Simulation summary

rev-vdW-DF2 predicts that LaCuSe2 in R-3m has a unit cell volume (hexagonal axes) of 405.2 Å³ and a number of atoms in the cell of 12.
PBEsol gives monoclinic NbBiO4 in P2/c a unit cell volume of 156.6 Å³, a number of formula units Z of 2 and a volume per atom of 13.05 Å³.
r2SCANh gives monoclinic Ca10As2S7 in P2_1/c a unit cell volume (Z = 4) of 1870 Å³ and a volume per atom of 24.61 Å³.
r2SCAN predicts that monoclinic Ti3ScN4 in C2/m has a unit cell volume (16 atoms) of 158.9 Å³.
r2SCAN0 predicts that PbS in P63/mmc has a unit cell volume (Z = 2) of 106.8 Å³.
r2SCAN predicts that orthorhombic BeCdTe2 in Pna2_1 has a unit cell volume (Z = 4) of 451.2 Å³ and a volume per atom of 28.20 Å³.
r2SCAN+rVV10 gives HfCl in R-3m a unit cell volume (hexagonal axes) of 259.7 Å³, a number of atoms in the cell of 12 and a volume per atom of 21.64 Å³.
PBEsol predicts that trigonal Al2MoTi3 in P-3m1 has a unit cell volume of 93.71 Å³ and a number of atoms in the cell of 6.
MACE-MPA-0 (machine-learned potential) predicts that monoclinic ordered MnP0.25As0.75 in Pm has a unit cell volume of 109.5 Å³, a number of atoms in the cell of 8 and a volume per atom of 13.69 Å³.
r2SCAN gives cubic ZnPtBa in P2_13 a unit cell volume of 323.4 Å³, a number of atoms in the cell of 12 and a volume per atom of 26.95 Å³.
TM predicts that orthorhombic AlPtMo3Nb3 in Pmm2 has a unit cell volume of 129.0 Å³ and a number of formula units Z of 1.
HSE06 gives ZnGeO3 ilmenite a unit cell volume (hexagonal axes) of 296.4 Å³, a number of atoms in the cell of 30 and a volume per atom of 9.880 Å³.
r2SCAN gives monoclinic LaCN2F in P2_1/m a unit cell volume (Z = 2) of 134.8 Å³.
r2SCAN predicts that orthorhombic SnIn2O5 in Pnnm has a unit cell volume (32 atoms) of 524.2 Å³.
r2SCAN gives monoclinic Co5AgSe8 in Cm a unit cell volume (28 atoms) of 510.4 Å³.
PET-MAD-S 1.6 (machine-learned potential) gives hexagonal Cu2Si in P-62m a unit cell volume of 107.8 Å³, a number of formula units Z of 3 and a volume per atom of 11.98 Å³.
vdW-DF-cx predicts that tetragonal HfPbO3 in P4mm has a unit cell volume (5 atoms) of 70.98 Å³.
PBEsol predicts that monoclinic Ti3NbO8 in P2/m has a unit cell volume (12 atoms) of 128.2 Å³.
r2SCAN+rVV10 gives TiVS4 in C2/m a unit cell volume of 220.9 Å³ and a number of formula units Z of 2.
rev-vdW-DF2 predicts that SnReTe4 in P2/m has a unit cell volume (6 atoms) of 168.8 Å³.
PBE+D3(BJ) predicts that monoclinic MoWS2Se2 in Cm has a unit cell volume (24 atoms) of 445.0 Å³.
PBEsol gives diamond cubic Si in Fd-3m a unit cell volume of 160.6 Å³ and a number of atoms in the cell of 8.
r2SCANh predicts that hexagonal Ca3SbBO3 in P6_3/mmc has a unit cell volume of 290.4 Å³, a number of atoms in the cell of 16 and a volume per atom of 18.15 Å³.
r2SCAN+rVV10 gives triclinic C15H8OCl4 in P1 a unit cell volume of 332.4 Å³ and a number of atoms in the cell of 28.
r2SCAN predicts that cubic AlZn12K in Fm-3c has a unit cell volume of 1812 Å³, a number of formula units Z of 8 and a volume per atom of 16.18 Å³.
EAM (force field) predicts that monoclinic Cu5Ag2 in C2/c has a unit cell volume of 384.8 Å³ and a number of atoms in the cell of 28.
PBEsol gives rhombohedral InAl5Ag9 in R3 a unit cell volume (hexagonal axes) of 815.3 Å³ and a number of formula units Z of 3.
PBEsol gives orthorhombic Cd2Hg2SeTe3 in Pmmm a unit cell volume of 208.6 Å³ and a number of formula units Z of 1.
PET-OMAD-S (machine-learned potential) predicts that rhombohedral Sb has a unit cell volume (hexagonal axes) of 178.6 Å³ and a number of atoms in the cell of 6.
PET-OMat-S+D3(BJ) (machine-learned potential) predicts that Ga3Al3As2Sb4 in P3m1 has a unit cell volume of 324.7 Å³ and a number of atoms in the cell of 12.
r2SCAN gives orthorhombic CuAc3 in Cmcm a unit cell volume of 586.2 Å³ and a number of formula units Z of 4.
MACE-MPA-0 (machine-learned potential) gives wurtzite CdSe a unit cell volume (4 atoms) of 121.2 Å³ and a volume per atom of 30.30 Å³.